Simulation summary

r²SCAN + spin-orbit coupling predicts that free carriers (electrons) in Ag2In2TeS3 (C2, #5) (remark: The undoped crystal's own electrons and holes change the coefficient by 10 μV/K or more up to 10¹⁸ per cm³ at 900 K, and the second set's often at heavier doping and lower temperature too. Those values hang on the gap, and on giving electrons and holes the same relaxation time. r2SCAN usually makes a gap too narrow. HSE06 gives these bands a gap of 1.29 eV) has a S at carrier concentration 1e+18 cm⁻³ and T = 300 K of -227 uV/K, a S at carrier concentration 1e+19 cm⁻³ and T = 300 K of -80 uV/K and a S at carrier concentration 1e+20 cm⁻³ and T = 300 K of -24 uV/K. r²SCAN + spin-orbit coupling predicts that free carriers (electrons) in orthorhombic inverse perovskite Ca3GeO (Pnma, #62) (remark: The undoped crystal's own electrons and holes change the coefficient by 10 μV/K or more up to 10¹⁸ per cm³ at 600 K and up to 10¹⁹ at 900 K, and the second set's often at heavier doping and lower temperature too. Those values hang on the gap, and on giving electrons and holes the same relaxation time. r2SCAN usually makes a gap too narrow. HSE06 gives these bands a gap of 0.65 eV) has a S at carrier concentration 1e+18 cm⁻³ and T = 300 K of -363 uV/K, a S at carrier concentration 1e+19 cm⁻³ and T = 300 K of -180 uV/K and a S at carrier concentration 1e+20 cm⁻³ and T = 300 K of -62 uV/K. r²SCAN + spin-orbit coupling predicts that electrons in baddeleyite-type TiO2 (P21/c) has a S at carrier concentration 1e+18 cm⁻³ and T = 300 K of -756 uV/K, a S at carrier concentration 1e+19 cm⁻³ and T = 300 K of -558 uV/K, a S at carrier concentration 1e+20 cm⁻³ and T = 300 K of -362 uV/K and a S at carrier concentration 1e+21 cm⁻³ and T = 300 K of -179 uV/K. HSE06 + spin-orbit coupling gives p-type transport in Na2Mg2FeH8 (Pbam, #55) (remark: The holes are so heavy that they may hop rather than move in bands, which the calculation assumes) a S at carrier concentration 1e+18 cm⁻³ and T = 300 K of 731 uV/K, a S at carrier concentration 1e+19 cm⁻³ and T = 300 K of 532 uV/K, a S at carrier concentration 1e+20 cm⁻³ and T = 300 K of 336 uV/K and a S at carrier concentration 1e+21 cm⁻³ and T = 300 K of 150 uV/K.